DFT results

According to r2SCAN, PtP2 in C2/c has a ⟨d⟩ from the Pt site to its 4 NNs of 2.334 angstrom.